r²SCAN gives FeRhIrAl (space group F-43m) (remark: metallic, and in good metals electrons carry most of the heat) a Pugh ratio (K/G) of 2.66, a P-wave velocity VP of 5.43 km s⁻¹, a transverse sound velocity of 2.72 km s⁻¹, an average sound velocity of 3.05 km s⁻¹, a θD of 382 K and an amorphous limit of the lattice thermal conductivity of 1.1 W/(m K).

r²SCAN predicts that Ca2La2O5 (space group C2/m) has a ΔEf of -3.38 eV atom⁻¹.

GGA-PBEsol predicts that Sc2Al3SiGe (space group P-1) (+4.5% biaxial strain in the (001) plane) has an average volume per atom of 18.2 Å³/atom.

r2SCAN+rVV10 gives P-3m1 Ta2C(0001) on Immm K2PtS2(011) (remark: this method failed a lab check: work of separation) a work of separation per unit area of 1.41 J/m².

HSE gives holes in Ba2SmNbO6 (space group Fm-3m) a 600 K Seebeck coefficient when doped to 1e+18 carriers per cubic centimeter of 825 uV/K, a 600 K Seebeck coefficient when doped to 1e+19 carriers per cubic centimeter of 627 uV/K, a 600 K Seebeck coefficient when doped to 1e+20 carriers per cubic centimeter of 429 uV/K and a 600 K Seebeck coefficient when doped to 1e+21 carriers per cubic centimeter of 233 uV/K.

r²SCAN predicts that Ca2Pd2Ge (100) (space group Fdd2) (outermost layer half a plane of Ge, subsurface CaPd) has a work function Φ of 3.38 eV.

r2SCAN+rVV10 with HSE06 band edges predicts that I-42d ZnSnP2(110) with an I-42d CuInSe2(110) overlayer (remark: not checked against measurements) has a valence band discontinuity ΔEv (positive if higher in the film) of 0.06 eV and a conduction band discontinuity ΔEc (positive if higher in the film) of -0.91 eV.

r2SCAN+rVV10 gives CuGaTe2 (space group R3m) an intraband plasma frequency of 1.36 eV, an rms electron group velocity at EF of 3.72 ×10⁵ m/s, a product of electrical resistivity ρ and carrier mean free path λ of 105 ×10⁻¹⁶ Ω m², a lowest Drude plasma frequency of 1.24 eV, a maximum plasma frequency of 1.42 eV and a ρλ product along the best axis of 96.9 ×10⁻¹⁶ Ω m².